Calculated properties

formula, symmetry, functional, result
HfCuGe2, P4/nmm, PET-OMat-S (machine-learned potential), cell volume V (Z = 2) 131.5 Å³
KPtGe2, Cmcm, r2SCAN meta-GGA, volume of the conventional unit cell 356.0 Å³; number of formula units Z 4
Ta2MoVC4, C2/m, MACE-MPA-0 (machine-learned potential), unit cell volume (16 atoms) 168.0 Å³
rock-salt ZnO, Fm-3m, PBEsol+D3(BJ), cell volume 75.53 Å³; number of atoms in the cell 8; volume per atom 9.442 Å³
CuO, P42/mmc, PET-OMat-S (machine-learned potential), unit-cell volume (4 atoms) 44.32 Å³
YNiO3, R-3, r2SCAN+U, "unit cell volume (hexagonal axes, 30 atoms) 315.3 Å³; volume per atom 10.51 Å³"
BaSrO2, P4/mmm, DFT (PBEsol), unit-cell volume 75.53 Å³; number of atoms in the cell 4
Sr4ZnCdSi4O2S12, P-4, MACE-MPA-0 (machine-learned potential), unit cell volume 563.0 Å³; number of formula units Z 1
HfTa3Ge2, Fmm2, SevenNet-0 (machine-learned potential), unit-cell volume (Z = 4) 423.7 Å³
CsTcF6, R-3m, PET-MAD-S 1.6 (machine-learned potential), unit-cell volume (hexagonal axes) 436.3 Å³; number of formula units Z 3
YSc2In3AlGaN8, Cm, PET-OMAD-S (machine-learned potential), unit-cell volume (32 atoms) 368.7 Å³
Ba2Sr2Mg4SiGe3, I4mm, DFT (PBEsol), cell volume 639.9 Å³; number of formula units Z 2; volume per atom 26.66 Å³